First-principles data

monoclinic ZnSiP (C2/m, monoclinic) was studied in DFT-r2SCAN, where its zinc electric field gradient (V_zz) equals 13.8 ×10²¹ V/m², its quadrupole asymmetry parameter for zinc equals 0.05, its magnitude of C_Q(Zn) equals 40.6 MHz, its frequency of the uppermost Zn NQR line equals 12.2 MHz, its silicon electric field gradient (V_zz) equals 1.54 ×10²¹ V/m² and its quadrupole asymmetry parameter for silicon equals 0.08.
orthorhombic CaGa (Cmcm, orthorhombic) was studied in DFT-r2SCAN, where its compression modulus equals 39 GPa.
Within DFT-r2SCAN, orthorhombic MgZrZn3 (Cmcm, orthorhombic) is found to have a L* (CIELAB colour) of 81, an a* of 0.00, a b* of -1 and a C* of 1.
monoclinic Cu2Au4Zn3 (C2/m, monoclinic) was studied in DFT-r2SCAN, where its closest Au–Zn contact distance equals 2.63 Å and its closest Cu–Au contact distance equals 2.68 Å.
Within r2SCAN+rVV10, the BaF2 (111)/Nb (110) interface (remark: this method missed its lab check) is found to have a total (electronic + ionic) dielectric constant of the film's bulk phase along the interface normal of 7.33 and an optical dielectric constant of the film's bulk crystal along the film normal of 2.30.
zircon gadolinium vanadate was studied in DFT-r2SCAN, where its net magnetic moment μ equals 0.00 μB per atom.
monoclinic Mg3ZrTi2N6 (C2/m, monoclinic) was studied in DFT-r2SCAN, where its E_f equals -1.55 eV per atom.
Within DFT-r2SCAN, tetragonal Sr2PdCu4Ga3 (P-4m2, tetragonal) is found to have a strontium electric field gradient (V_zz) of -0.49 ×10²¹ V/m², a quadrupole asymmetry parameter for strontium of 0.12, a magnitude of C_Q(Sr) of 3.63 MHz, a frequency of the uppermost Sr NQR line of 0.604 MHz, a palladium electric field gradient (V_zz) of 2.80 ×10²¹ V/m² and a quadrupole asymmetry parameter for palladium of 0.00.
N-type conduction in rhombohedral Ag2PtF6 (R-3, rhombohedral) was studied in HSE06 with spin–orbit coupling, where its peak τ-scaled power factor σS²/τ at 300 K equals 17 ×10¹⁰ W/(m K² s), its peak τ-scaled power factor σS²/τ at 600 K equals 17 ×10¹⁰ W/(m K² s) and its peak τ-scaled power factor σS²/τ at 900 K equals 15 ×10¹⁰ W/(m K² s).
Within SevenNet-0 (machine-learned potential), tetragonal Zr2PdNi3In2 (P-4m2, tetragonal) (remark: doubtful: it relaxed to a cell whose proportions differ from the given one's by over 8%) is found to have a volume per atom of 16.4 A^3/atom.
orthorhombic Ba3Ag4Ge4 (Immm, orthorhombic) was studied in DFT-r2SCAN, where its avg. Bader charge (Ba) equals 1.29 e, its avg. Bader charge (Ag) equals -0.38 e and its avg. Bader charge (Ge) equals -0.58 e.
La4SnAs2Se (P2/m) was studied in r2SCAN+rVV10, where its closest La–As contact distance equals 3.07 Å, its closest La–Se contact distance equals 3.15 Å and its closest La–Sn contact distance equals 3.18 Å.